Calculated properties

When vanadium incorporated on the Mo sublattice (14-fold site) in Mo4Co3 (P6/mmm) (doped with 25% vanadium) is calculated with r2SCAN (remark: doubtful), the average DOS within approximately ±0.4 eV of the Fermi level is 0.930 states/eV per atom.
We ran r2SCAN+SOC on Pt2PdZn4 (I4/mmm) and found that its average DOS within approximately ±0.4 eV of the Fermi level is 0.267 states/eV per atom.